| compound | space group | method | result |
|---|---|---|---|
| Ba2GaSbN | P21/m, No. 11 | r2SCAN+rVV10 | bulk resistivity times mean free path along the axis where the product is largest 179 ×10⁻¹⁶ Ω m² |
| Nb6VNi | I4/mmm, No. 139 | r2SCAN meta-GGA | bulk resistivity times mean free path along the axis where the product is largest 19.7 ×10⁻¹⁶ Ω m² |
| Pd3PtB2 | Pm, No. 6 | r2SCAN meta-GGA | bulk resistivity times mean free path along the axis where the product is largest 22.4 ×10⁻¹⁶ Ω m² |
| Ba2Mg6Ag3 | P-62m | r2SCAN meta-GGA | bulk resistivity times mean free path along the axis where the product is largest 24.0 ×10⁻¹⁶ Ω m² |
| Ta5CrMn4 | P4/mmm, No. 123 | r2SCAN meta-GGA | bulk resistivity times mean free path along the axis where the product is largest 20.5 ×10⁻¹⁶ Ω m²; degree of spin polarization of the current 3 % |
| LaPd3Au9 | C2/m, No. 12 | r2SCAN meta-GGA | bulk resistivity times mean free path along the axis where the product is largest 25.4 ×10⁻¹⁶ Ω m² |
| LaRuIn | Pnma, No. 62 | r2SCAN meta-GGA | bulk resistivity times mean free path along the axis where the product is largest 36.8 ×10⁻¹⁶ Ω m² |
| ZnAuTe2 | I-42d, No. 122 | r2SCAN+rVV10 | bulk resistivity times mean free path along the axis where the product is largest 20.4 ×10⁻¹⁶ Ω m² |
| Mg2Pd3In2 | R-3m, No. 166 | r2SCAN meta-GGA | bulk resistivity times mean free path along the axis where the product is largest 26.6 ×10⁻¹⁶ Ω m² |
| Sc2HfAl9 | P4/mmm, No. 123 | r2SCAN meta-GGA | bulk resistivity times mean free path along the axis where the product is largest 17.0 ×10⁻¹⁶ Ω m² |
| BaSrPt | C2/m, No. 12 | r2SCAN+rVV10 | bulk resistivity times mean free path along the axis where the product is largest 44.7 ×10⁻¹⁶ Ω m² |
| ordered YPt2In0.5Al0.5 | P-3m1, No. 164 | r2SCAN meta-GGA | bulk resistivity times mean free path along the axis where the product is largest 18.3 ×10⁻¹⁶ Ω m² |